Simulation summary

| compound | symmetry | system | theory | remark | E_form at the VBM (q = +2) [eV] | E_form at the VBM (q = 0) [eV] | E_form at the VBM (q = -1) [eV] | E_form at the VBM (q = -2) [eV] |
|---|---|---|---|---|---|---|---|---|
| Al2GeSe | I-42d | Ge on Se's site, in the growth that favours it most | r²SCAN with HSE06 band edges | further charges may be stable | 1.47 | 1.31 | 2.00 | 3.08 |